Reported measurements

Q: What Sommerfeld coefficient has been measured for K?
A: 1.96 mJ/(mol K²).

Task: give the experimental result for URu2Si2 (ordered state).
Answer: Sommerfeld coefficient 50 mJ/(mol K²)

Q: What Sommerfeld coefficient has been measured for UBe13 (low-temperature C/T)?
A: 1100 mJ/(mol K²).

Task: give the experimental result for Hg (β (tetragonal)).
Answer: Sommerfeld coefficient 1.37 mJ/(mol K²)

Task: give the experimental result for Pr.
Answer: Sommerfeld coefficient 24.4 mJ/(mol K²)

Task: give the experimental result for Nb3Sn (sintered powder, in 52 kG field, extrapolated to 0 K).
Answer: Sommerfeld coefficient 54 mJ/(mol K²)

Task: give the experimental result for Re (hexagonal).
Answer: Sommerfeld coefficient 2.5 mJ/(mol K²)

Task: give the experimental result for LaGa2.
Answer: Sommerfeld coefficient 5.1 mJ/(mol K²)

Q: What Sommerfeld coefficient has been measured for UPd2Al3?
A: 145.2 mJ/(mol K²).

Task: give the experimental result for URu2Si2 (magnetically ordered state).
Answer: Sommerfeld coefficient 65 mJ/(mol K²)

Task: give the experimental result for Mn (α).
Answer: Sommerfeld coefficient 13.8 mJ/(mol K²)

Q: What Sommerfeld coefficient has been measured for Zr (α, hcp)?
A: 2.9 mJ/(mol K²).

Task: give the experimental result for Cu (fcc, approximate value).
Answer: Sommerfeld coefficient 0.7 mJ/(mol K²)

Q: What Sommerfeld coefficient has been measured for Mg (P63/mmc, hcp)?
A: 1.3 mJ/(mol K²).

Task: give the experimental result for Mo0.8Re0.2 (bcc).
Answer: Sommerfeld coefficient 3.8 mJ/(mol K²)

Task: give the experimental result for CeRu2Al10 (YbFe2Al10 type, low-temperature ordered state, below 27 K transition).
Answer: Sommerfeld coefficient 23 mJ/(mol K²)

Task: give the experimental result for Fe.
Answer: Sommerfeld coefficient 4.99 mJ/(mol K²)

Q: What Sommerfeld coefficient has been measured for Nb3Al (solid-state reacted powder, not annealed)?
A: 31.808 mJ/(mol K²).

Q: What Sommerfeld coefficient has been measured for Sc (zero field, at 0 K)?
A: 10.33 mJ/(mol K²).

Task: give the experimental result for Ta.
Answer: Sommerfeld coefficient 6.69 mJ/(mol K²)

Task: give the experimental result for Zn.
Answer: Sommerfeld coefficient 0.633 mJ/(mol K²)

Task: give the experimental result for Zr0.96V0.04B2 (polycrystal, as-cast arc-melted, supersaturated, about 45% superconducting fraction).
Answer: Sommerfeld coefficient 3.81 mJ/(mol K²)

Q: What Sommerfeld coefficient has been measured for Li2Pd3B (P4332, cubic, normal state at 7 T)?
A: 9 mJ/(mol K²).

Q: What Sommerfeld coefficient has been measured for W?
A: 0.9 mJ/(mol K²).

Q: What Sommerfeld coefficient has been measured for TiB2?
A: 1.401 mJ/(mol K²).

Q: What Sommerfeld coefficient has been measured for CeSi1.86 (low-temperature value, spin fluctuation system)?
A: 203 mJ/(mol K²).

Task: give the experimental result for CeInCu2.
Answer: Sommerfeld coefficient 1200 mJ/(mol K²)

Task: give the experimental result for YbCuAl (P-62m, Fe2P type).
Answer: Sommerfeld coefficient 255 mJ/(mol K²)

Task: give the experimental result for Os (polycrystal).
Answer: Sommerfeld coefficient 2.05 mJ/(mol K²)

Task: give the experimental result for CeAl3 (P63/mmc, Ni3Sn type).
Answer: Sommerfeld coefficient 1620 mJ/(mol K²)

Q: What Sommerfeld coefficient has been measured for Yb4As3 (trigonally distorted anti-Th3P4 type, approximate value, charge-ordered low-temperature phase)?
A: 200.2 mJ/(mol K²).

Task: give the experimental result for CePt (Cmcm, CrB type, low-temperature value, magnetically ordered state).
Answer: Sommerfeld coefficient 100 mJ/(mol K²)